When Sr4Sn3VO12 in P21/m is calculated with r2SCAN+U, the volume of the unit cell (40 atoms) is 512.0 Å³ and the volume per atom is 12.80 Å³.
We ran r2SCAN on RbO3I in R3m and found that its volume of the unit cell (hexagonal axes, 15 atoms) is 281.0 Å³ and its volume per atom is 18.73 Å³.
When Be18Zr19Te18 in Pmm2 is calculated with r2SCAN+rVV10, the volume of the unit cell is 1168 Å³ and the number of formula units Z is 1.
When Hf3Si3N8 in R3 is calculated with PBEsol, the volume of the unit cell (hexagonal axes, 42 atoms) is 485.3 Å³.
When Ta2VW3 in P4/mmm is calculated with r2SCAN+SOC, the volume of the unit cell (Z = 1) is 96.23 Å³.
When NbPd3In2 in P4/mmm is calculated with r2SCAN, the volume of the unit cell is 101.9 Å³ and the number of formula units Z is 1.
When Sn3NO4F3 in R3 is calculated with r2SCAN, the volume of the unit cell (hexagonal axes, 33 atoms) is 576.0 Å³.
When B8O in R3m is calculated with r2SCAN, the volume of the unit cell (hexagonal axes, Z = 9) is 600.2 Å³.
When CaVSiO5 in P2_1/c is calculated with r2SCAN, the volume of the unit cell (Z = 4) is 361.3 Å³ and the volume per atom is 11.29 Å³.
When PdInSn in F-43m is calculated with r2SCAN, the volume of the unit cell (Z = 4) is 265.2 Å³ and the volume per atom is 22.10 Å³.
We ran r2SCAN+rVV10 on La2PtAuGa4Al8 in I4/mmm and found that its volume of the unit cell (32 atoms) is 607.3 Å³ and its volume per atom is 18.98 Å³.
We ran r2SCAN on ZrAl3 in Pmmn and found that its volume of the unit cell (24 atoms) is 416.4 Å³.
We ran WC on NbO in Pm-3m and found that its volume of the unit cell (6 atoms) is 74.07 Å³.
When Sc4Ga3N7 in R3m is calculated with PET-OMat-S (machine-learned potential), the volume of the unit cell (hexagonal axes) is 453.3 Å³ and the number of atoms in the cell is 42.
When K2LiOCl in P4/mmm is calculated with r2SCAN+rVV10, the volume of the unit cell (Z = 1) is 103.7 Å³ and the volume per atom is 20.74 Å³.
We ran HSE06 on Y3CuSnSe7 in P6_3 and found that its volume of the unit cell is 582.6 Å³ and its number of atoms in the cell is 24.